Calculated properties

formula  case  theory  remark  migration barrier (within the (0 0 1) plane) [eV]
hexagonal BN  Zn hopping between interstitial positions, net charge 0  HSE06  this method missed its lab check  0.06